First-principles data

Task: estimate the r²SCAN result for hexagonal V5Ge3B (P6_3/mcm).
Answer: net magnetic moment μ 0.00 μ_B/atom

Q: What does r²SCAN give for tetragonal intermetallic Zr4TiCu (P4/mmm)?
A: The net magnetic moment μ is 0.00 μ_B/atom.

Task: estimate the r²SCAN result for orthorhombic strontium cobalt oxide SrCoO2 (Pca2_1).
Answer: net magnetic moment μ 0.00 μ_B/atom

Task: estimate the r2SCANh result for fcc Pt.
Answer: net magnetic moment μ 0.53 μ_B/atom